Simulation summary

Q: What does GGA-PBE give for Ni2ZnGa2Sb (space group P-3m1)?
A: The unit cell volume (Z = 2) is 210.1 Å³ and the volume per atom is 17.51 Å³.

Q: What does LDA give for Sc2InAlGaN5 (space group Imm2)?
A: The unit cell volume (20 atoms) is 207.7 Å³ and the volume per atom is 10.39 Å³.

Q: What does GGA-PBE give for 6H-silicon carbide?
A: The unit cell volume is 125.8 Å³ and the number of formula units Z is 6.

Task: estimate the r²SCAN result for Rb2ZnSnSe4 (space group I-4).
Answer: unit cell volume 515.4 Å³ and number of formula units Z 2

Task: estimate the r²SCAN result for LuCuO2 (space group P63/mmc).
Answer: unit cell volume (8 atoms) 115.8 Å³

Task: estimate the GGA-PBE result for CdSb4 (space group P21/c).
Answer: unit cell volume (10 atoms) 339.5 Å³

Q: What does rVV10 give for Zr3SSe3Te2 (space group P3m1)?
A: The unit cell volume is 245.7 Å³ and the number of atoms in the cell is 9.

Q: What does LDA give for Mo3Mn3IrPd (space group Pm)?
A: The unit cell volume is 104.6 Å³, the number of atoms in the cell is 8 and the volume per atom is 13.07 Å³.

Q: What does MACE-MPA-0 (machine-learned potential) give for paratellurite (tellurium dioxide)?
A: The unit cell volume (Z = 4) is 193.3 Å³ and the volume per atom is 16.11 Å³.

Q: What does r²SCAN give for delta-molybdenum mononitride (space group P63mc)?
A: The unit cell volume is 160.6 Å³ and the number of formula units Z is 8.

Task: estimate the r2SCAN+rVV10 result for Cs5InTe4 (space group I-42m).
Answer: unit cell volume 1542 Å³ and number of formula units Z 2

Task: estimate the HSE result for YScAu2Ge2 (space group P3m1).
Answer: unit cell volume (Z = 1) 118.2 Å³

Q: What does optB86b-vdW give for zirconium diselenide (space group R-3m)?
A: The unit cell volume (hexagonal axes, 9 atoms) is 233.8 Å³ and the volume per atom is 25.98 Å³.

Task: estimate the GGA-PBEsol result for RbGaF4 (space group I-4m2).
Answer: unit cell volume (Z = 2) 210.2 Å³ and volume per atom 17.52 Å³

Task: estimate the HSE result for HfVSb (space group I4/mmm).
Answer: unit cell volume (Z = 4) 227.5 Å³

Q: What does r²SCAN give for Mn3CoH5 (space group C2/c)?
A: The unit cell volume (36 atoms) is 277.2 Å³.

Q: What does MACE-MPA-0+D3(BJ) (machine-learned potential) give for RbZnCl3 (space group P63/mmc)?
A: The unit cell volume is 255.7 Å³, the number of atoms in the cell is 10 and the volume per atom is 25.57 Å³.

Q: What does r²SCAN give for Cs2Na2PoTe (space group Imma)?
A: The unit cell volume (24 atoms) is 1009 Å³.

Task: estimate the PBE+U result for Rb2Co3MnF12 (space group R-3m).
Answer: unit cell volume (hexagonal axes) 857.0 Å³ and number of formula units Z 3

Q: What does LDA give for HfSi3C4 (space group P3m1)?
A: The unit cell volume (8 atoms) is 92.13 Å³.

Q: What does r²SCAN give for MgHgSe2 (space group I-42d)?
A: The unit cell volume is 445.1 Å³ and the number of formula units Z is 4.

Q: What does HSE12s give for Hf2S (space group P-3m1)?
A: The unit cell volume (3 atoms) is 57.98 Å³.

Q: What does GGA-PBE give for ScBi2AlO6 (space group P-6m2)?
A: The unit cell volume (10 atoms) is 140.9 Å³.

Q: What does GGA-PBEsol give for Ga4NSb3 (space group P-4m2)?
A: The unit cell volume (Z = 1) is 186.7 Å³ and the volume per atom is 23.33 Å³.

Task: estimate the r²SCAN result for RbBaTiTaO6 (space group R3m).
Answer: unit cell volume (hexagonal axes) 395.7 Å³ and number of formula units Z 3

Q: What does r²SCAN give for Zr2RuAl3 (space group R-3m)?
A: The unit cell volume (hexagonal axes) is 307.4 Å³, the number of atoms in the cell is 18 and the volume per atom is 17.08 Å³.

Task: estimate the r²SCAN result for In2PN (space group P3m1).
Answer: unit cell volume 81.53 Å³ and number of formula units Z 1

Q: What does r2SCAN+rVV10 give for chalcopyrite copper gallium telluride?
A: The unit cell volume (16 atoms) is 430.4 Å³.

Task: estimate the PET-OMat-S (machine-learned potential) result for C2Si3 (space group C2/m).
Answer: unit cell volume (Z = 4) 246.0 Å³

Task: estimate the GGA-PBEsol result for CaAlF6 (space group Fm-3m).
Answer: unit cell volume (32 atoms) 526.2 Å³

Q: What does r2SCAN+D3(BJ) give for TaW3Se8 (space group Imm2)?
A: The unit cell volume is 500.6 Å³ and the number of atoms in the cell is 24.

Task: estimate the r²SCAN result for Sc5Ir3 (space group C2/m).
Answer: unit cell volume (Z = 4) 617.0 Å³